Al4CN2O (I-42m, #121) / PBEsol on HSE06 bands+SOC / directionally averaged electron mobility at 300 K 466.6 cm²/Vs / electron mobility perpendicular to the c axis at 300 K 441.7 cm²/Vs / electron mobility along the c axis at 300 K 516.3 cm²/Vs / hole mobility μh at 300 K (averaged over directions) 78.69 cm²/Vs / basal-plane μp at 300 K 58.03 cm²/Vs / μh (∥ c, 300 K) 120.0 cm²/Vs
RbRhTe2 (R3m) / PBEsol on HSE06 bands+SOC / directionally averaged electron mobility at 300 K 511.6 cm²/Vs / electron mobility perpendicular to the c axis at 300 K 661.1 cm²/Vs / electron mobility along the c axis at 300 K 212.7 cm²/Vs / hole mobility μh at 300 K (averaged over directions) 53.80 cm²/Vs / basal-plane μp at 300 K 80.35 cm²/Vs / μh (∥ c, 300 K) 0.693 cm²/Vs
gallium aluminum nitride (GaAl3N4) (P-43m, #215), under biaxial strain of +1.5% in the (111) plane / PBEsol on HSE06 bands+SOC / directionally averaged electron mobility at 300 K 448.6 cm²/Vs / mean mobility of electrons parallel to the strained plane at T = 300 K 473.1 cm²/Vs / μn (300 K, normal to strain plane) 399.7 cm²/Vs / mean mobility of holes parallel to the strained plane at 300 K 16.59 cm²/Vs [experiment: Al0.75Ga0.25N (alloy, P63mc): electron mobility = 24 cm²/(V s) (film, 7.3e+18 carriers per cm³, n-type, Si-doped)]
aluminum selenide (AlSe) (R3m, #160) / PBEsol on HSE06 bands+SOC / directionally averaged electron mobility at 300 K 126.6 cm²/Vs / electron mobility perpendicular to the c axis at 300 K 133.4 cm²/Vs / electron mobility along the c axis at 300 K 113.0 cm²/Vs / hole mobility μh at 300 K (averaged over directions) 55.29 cm²/Vs / basal-plane μp at 300 K 13.29 cm²/Vs / μh (∥ c, 300 K) 139.3 cm²/Vs
GeS2 (I-42d), -2.4% uniaxial strain along [110] / PBEsol on HSE06 bands+SOC / directionally averaged electron mobility at 300 K 18.42 cm²/Vs / electron mobility parallel to the applied stress at 300 K 15.53 cm²/Vs / average μe perpendicular to the stress direction at T = 300 K 19.86 cm²/Vs / hole mobility μh at 300 K (averaged over directions) 26.34 cm²/Vs / hole mobility along the stress direction at 300 K 22.72 cm²/Vs / mean hole mobility transverse to the applied stress at 300 K 28.15 cm²/Vs